Computed values

Calculations on Sr<sub>2</sub>TiRuO<sub>6</sub> (#123) with DFT-PBE (remark: doubtful: the k-mesh, or the interpolation on it, may be too coarse) yield a net moment of 0.16 μB per formula unit. With DFT-r2SCAN, we obtain for Zr<sub>2</sub>TaW<sub>2</sub>C<sub>3</sub> (#139) a net moment of 0.00 μB per formula unit. With r²SCAN+rVV10, we obtain for Sr<sub>2</sub>CaAs<sub>2</sub> (#72) a net moment of 0.00 μB per formula unit. With MGGAC, we obtain for stannite Cu<sub>2</sub>CoSnS<sub>4</sub> (remark: not the ground state) a net moment of 3.00 μB per formula unit. With DFT-HSE06, we obtain for CeZnPO (R-3m) (remark: other calculations of this phase find no net moment) a net moment of 1.0 μB per formula unit. With r²SCAN+D4, we obtain for AsCl5 (Pmmn) a net moment of 0.00 μB per formula unit. With DFT-r2SCAN, we obtain for Ni<sub>3</sub>InC (#221) a net moment of 0.00 μB per formula unit. Calculations on MnPtBr<sub>6</sub> (#148) with DFT-HSE06 (remark: not the ground state) yield a net moment of 5.00 μB per formula unit. With DFT-r2SCAN, we obtain for ZrZnGa<sub>2</sub> (#123) a net moment of 0.00 μB per formula unit. Calculations on CoNi<sub>5</sub> (#65) with DFT-HSE06 yield a net moment of 6.10 μB per formula unit. With r²SCAN+rVV10, we obtain for trirutile Cr<sub>2</sub>TeO<sub>6</sub> a net moment of 0.00 μB per formula unit. With DFT-r2SCAN, we obtain for BaCaS<sub>2</sub> (#194) a net moment of 0.00 μB per formula unit. Calculations on fluorite-type PtAl<sub>2</sub> (#225) with DFT-r2SCAN yield a net moment of 0.00 μB per formula unit. With DFT-r2SCAN, we obtain for BaIr<sub>2</sub> (#191) a net moment of 0.00 μB per formula unit. With DFT-r2SCAN, we obtain for SrCo2Ga (P63/mmc) a net moment of 0.00 μB per formula unit. Calculations on Gd<sub>3</sub>Ir<sub>2</sub>In<sub>4</sub> (#174) with DFT-r2SCAN yield a net moment of 21.82 μB per formula unit.